Simulation summary

| compound | space group | theory | result |
|---|---|---|---|
| PuSi3 | P4/mmm | DFT-r2SCAN | volume of the unit cell 65.09 Å³; number of formula units Z 1 |
| Pb4ZnS3Se2 | I4mm | DFT (LDA) | volume of the unit cell (Z = 2) 480.3 Å³ |